DFT results

Mo4P3 (space group Pnma); r2SCAN; mean interband ε2 from 800 to 2500 nm: 46
LiNiPO4 (space group Pnma); r2SCAN+U; mean electron effective mass: 7.80 electron masses
Y3GaAl2N6 (space group P3m1); PBEsol; volume: 14 Å³ per atom
LiBi2NbSe6 (space group C2/m); SevenNet-l3i5 (machine-learned potential) (remark: without LO-TO splitting); highest zone-center phonon frequency: 338 cm⁻¹
BaCo(PO4)2 (space group R-3), temp. 300 K; r2SCAN+U; median free path (heat carriers): 15 nm; median speed (heat carriers): 2.8 km/s; median lifetime (heat carriers): 5.8 ps
Si3Ge2Sn(010) surface (space group Cm), slab thickness 8.0 Å, H-passivated; PBEsol; surface electron affinity: 3.5 eV
Cu3Mg2SbO6 (space group R-3c), temp. 600 K; r2SCAN; lattice thermal conductivity within one 100 nm grain (a): 4.0 W/(m K); lattice thermal conductivity within one 100 nm grain (b): 4.0 W/(m K); lattice thermal conductivity within one 100 nm grain (c): 5.8 W/(m K)
YZr2Te3 (space group Cm); r2SCAN+rVV10; density: 7.06 g/cm³; energy above competing phases: 66 meV/atom; cohesive energy: 5.17 eV/atom; states at Fermi level: 0.33 per eV per atom